Ru₃VSi₂ in P4/mmm, tetragonal
functional: r²SCAN
elastic stiffness C11: 491 GPa
elastic stiffness C12: 137 GPa
elastic stiffness C13: 190 GPa
elastic stiffness C33: 444 GPa
elastic stiffness C44: 106 GPa
elastic stiffness C66: 130 GPa